Simulation summary

crystal, system, theory, DMFT band gap in the paramagnetic phase [eV], largest persistent on-site moment along one axis in the paramagnetic DMFT solution [μB], max. local √⟨m_z²⟩ (DMFT) [μB]
rock-salt cobalt(II) oxide, "double counting: following, kelvin: 600", "PBEsol+DMFT at 600 K, paramagnetic", 3.2, 2.90, 2.89